Calculated properties

[AM05] C15 ScNi2: cell volume = 315.4 Å³, number of formula units Z = 8
[vdW-DF2] LaAuSi (I-4m2): cell volume (12 atoms) = 307.3 Å³, volume per atom = 25.61 Å³
[GGA-PBEsol] zircon-type ScVO4 (I41/amd): cell volume = 278.4 Å³, number of formula units Z = 4
[r²SCAN+rVV10] Sn4Se3I2 (P-3m1): cell volume (Z = 1) = 279.4 Å³
[r²SCAN+rVV10] orthorhombic dicalcium stannide: cell volume = 376.3 Å³, number of atoms in the cell = 12
[r²SCAN+U] KCuPO4·H2O (P2_1/c): cell volume = 478.4 Å³, number of formula units Z = 4
[GGA-PBE] tungsten violet oxide (W18O49) (P2/m): cell volume = 904.5 Å³, number of formula units Z = 1, volume per atom = 13.50 Å³
[DFT-LDA] Sr2GeS4 (P2_1/m): cell volume = 331.4 Å³, number of formula units Z = 2
[PET-OMat-S+D3(BJ) (machine-learned potential)] Rb2TiBr2Cl4 (I4/mmm): cell volume = 520.9 Å³, number of atoms in the cell = 18, volume per atom = 28.94 Å³
[r²SCAN+U] Ca5Mn2O7 (Immm): cell volume = 362.3 Å³, number of atoms in the cell = 28
[r2SCAN meta-GGA] Pd2Ni3In3 (P-62m): cell volume (8 atoms) = 128.6 Å³
[DFT-LDA] Ba2TiSnO6 (Fm-3m): cell volume (Z = 4) = 521.5 Å³
[r2SCAN meta-GGA] FePdPt (I4mm): cell volume (Z = 2) = 85.56 Å³, volume per atom = 14.26 Å³
[r²SCAN+rVV10] C28H24N6NiO4S4 (P-1): cell volume = 717.6 Å³, number of formula units Z = 1
[r2SCAN meta-GGA] Na3PdCr2S6 (C2/m): cell volume = 433.2 Å³, number of formula units Z = 2, volume per atom = 18.05 Å³
[PBE+D3(BJ)] SnO2 (P-3m1): cell volume = 41.07 Å³, number of atoms in the cell = 3, volume per atom = 13.69 Å³